formula, symmetry, functional, result
monoclinic Li3Ni2FeO6, C2/m, r2SCAN, cell volume (Z = 2) 205.9 Å³
LaTi2Co2, Fmmm, PBEsol, cell volume (Z = 4) 341.9 Å³
rhombohedral V6NO, R-3, PET-OMat-S (machine-learned potential), cell volume (hexagonal axes) 320.7 Å³; number of atoms in the cell 24
Pd2CuSn4, R-3m, r2SCAN, cell volume (hexagonal axes) 436.2 Å³; number of formula units Z 3
hexagonal V5P3N, P6_3/mcm, r2SCAN, cell volume (18 atoms) 205.7 Å³
NiCu2, C2/m, EAM (force field), cell volume 139.6 Å³; number of atoms in the cell 12
monoclinic W2Pt4Ni3, C2/m, r2SCAN, cell volume (18 atoms) 246.4 Å³
tetragonal ordered ZnSe0.5Te0.25S0.25, I-42m, r2SCAN, cell volume 371.6 Å³; number of atoms in the cell 16
RaBiBS4, C2/m, r2SCAN+rVV10, cell volume 721.0 Å³; number of atoms in the cell 28
Ni, Fm-3m, r2SCAN, cell volume (4 atoms) 42.04 Å³
rhombohedral ordered Mg0.5Zn0.5Se, R-3m, WC, "cell volume (hexagonal axes, 12 atoms) 238.5 Å³"
La2PdIrGa4, Amm2, HSE06, cell volume 329.3 Å³; number of formula units Z 2; volume per atom 20.58 Å³
monoclinic Ag2SbPS6, Cm, PBEsol, cell volume 433.0 Å³; number of formula units Z 2; volume per atom 21.65 Å³
tetragonal AuAg5, P4/mmm, LDA, cell volume 97.32 Å³; number of formula units Z 1; volume per atom 16.22 Å³
trigonal indium(III) oxide (In2O3), P-3m1, PBEsol, cell volume (5 atoms) 62.77 Å³
cubic lithium hexafluoroarsenate (LiAsF6), Fm-3m, r2SCAN, cell volume 421.8 Å³; number of atoms in the cell 32